Crystal	Symmetry	Functional	Remark	Result
HfF$_{4}$	P4$_{2}$/m, no. 84	HSE06	-	lattice contribution to the a-axis thermal conductivity at room temperature (HSE06 + BTE) 4.50 W/m-K; lattice thermal conductivity along the b axis at room temperature from the Boltzmann transport equation with HSE06 4.50 W/m-K; HSE06 lattice thermal conductivity κ$_{lat}$ in the c direction at room temperature from the phonon Boltzmann equation 7.41 W/m-K; phonon MFP at 50% of cumulative κ$_{L}$ at room temperature from the HSE06 Boltzmann transport equation 25.4 nm; isotopically pure mean κ$_{L}$ at room temperature (HSE06, BTE) 5.50 W/m-K; 4-phonon scattering normalised by total scattering for heat-transporting modes at room temperature (phonon Boltzmann equation, HSE06 hybrid DFT) 4.8 %
HfBa$_{4}$O$_{6}$	R$\bar{3}$c, no. 167	HSE06	-	lattice contribution to the a-axis thermal conductivity at room temperature (HSE06 + BTE) 1.67 W/m-K; lattice thermal conductivity along the b axis at room temperature from the Boltzmann transport equation with HSE06 1.67 W/m-K; HSE06 lattice thermal conductivity κ$_{lat}$ in the c direction at room temperature from the phonon Boltzmann equation 2.61 W/m-K; phonon MFP at 50% of cumulative κ$_{L}$ at room temperature from the HSE06 Boltzmann transport equation 9.2 nm; isotopically pure mean κ$_{L}$ at room temperature (HSE06, BTE) 1.99 W/m-K; 4-phonon scattering normalised by total scattering for heat-transporting modes at room temperature (phonon Boltzmann equation, HSE06 hybrid DFT) 10.6 %
AlGeO3	P-31m	HSE06	-	lattice contribution to the a-axis thermal conductivity at room temperature (HSE06 + BTE) 50.64 W/m-K; lattice thermal conductivity along the b axis at room temperature from the Boltzmann transport equation with HSE06 50.64 W/m-K; HSE06 lattice thermal conductivity κ$_{lat}$ in the c direction at room temperature from the phonon Boltzmann equation 33.86 W/m-K; phonon MFP at 50% of cumulative κ$_{L}$ at room temperature from the HSE06 Boltzmann transport equation 218.1 nm; isotopically pure mean κ$_{L}$ at room temperature (HSE06, BTE) 46.74 W/m-K; 4-phonon scattering normalised by total scattering for heat-transporting modes at room temperature (phonon Boltzmann equation, HSE06 hybrid DFT) 2.0 %
Al$_{2}$BiS$_{4}$	P4/nnc, no. 126	HSE06	-	lattice contribution to the a-axis thermal conductivity at room temperature (HSE06 + BTE) 3.78 W/m-K; lattice thermal conductivity along the b axis at room temperature from the Boltzmann transport equation with HSE06 3.78 W/m-K; HSE06 lattice thermal conductivity κ$_{lat}$ in the c direction at room temperature from the phonon Boltzmann equation 7.43 W/m-K; phonon MFP at 50% of cumulative κ$_{L}$ at room temperature from the HSE06 Boltzmann transport equation 61.6 nm; isotopically pure mean κ$_{L}$ at room temperature (HSE06, BTE) 5.03 W/m-K; 4-phonon scattering normalised by total scattering for heat-transporting modes at room temperature (phonon Boltzmann equation, HSE06 hybrid DFT) 7.8 %
MgZrO3	R3c	HSE06	-	lattice contribution to the a-axis thermal conductivity at room temperature (HSE06 + BTE) 9.89 W/m-K; lattice thermal conductivity along the b axis at room temperature from the Boltzmann transport equation with HSE06 9.89 W/m-K; HSE06 lattice thermal conductivity κ$_{lat}$ in the c direction at room temperature from the phonon Boltzmann equation 11.11 W/m-K; phonon MFP at 50% of cumulative κ$_{L}$ at room temperature from the HSE06 Boltzmann transport equation 46.7 nm; isotopically pure mean κ$_{L}$ at room temperature (HSE06, BTE) 10.44 W/m-K; 4-phonon scattering normalised by total scattering for heat-transporting modes at room temperature (phonon Boltzmann equation, HSE06 hybrid DFT) 3.7 %
V$_{3}$SnO$_{8}$	P1, no. 1	HSE06	without scattering by spins	lattice contribution to the a-axis thermal conductivity at room temperature (HSE06 + BTE) 9.62 W/m-K; lattice thermal conductivity along the b axis at room temperature from the Boltzmann transport equation with HSE06 10.27 W/m-K; HSE06 lattice thermal conductivity κ$_{lat}$ in the c direction at room temperature from the phonon Boltzmann equation 7.63 W/m-K; isotopically pure mean κ$_{L}$ at room temperature (HSE06, BTE) 9.27 W/m-K; lattice thermal conductivity (LTC) along the highest-LTC direction, HSE06-BTE, 300 K 10.60 W/m-K